DFT results

crystal & system & functional & remark & result \\
\hline
baddeleyite (zirconium dioxide) & strontium–carbon defect pair (Sr_Zr–C_O) & HSE06 & C_O–Sr_Zr(+4) is lower with its parts further apart; the host may rearrange around C_O–Sr_Zr(+4); C_O–Sr_Zr(+4) may not be converged; C_O(+6) may not be converged & binding energy (C_O•••••• + Sr_Zr′′ → (C_O-Sr_Zr)••••, positive if bound) 2.77 eV \\
monoclinic gallium(III) oxide & calcium–carbon defect pair (Ca_Ga–C_O) & HSE06 & the host may rearrange around C_O–Ca_Ga(+3); C_O–Ca_Ga(+3) may not be converged & binding energy (C_O•••• + Ca_Ga′ → (C_O-Ca_Ga)•••, positive if bound) 1.39 eV \\